Crystal, Symmetry, Theory, Atomic volume [Å³ per atom]
Ta2VMo2, R-3m, DFT-r2SCAN, 16.0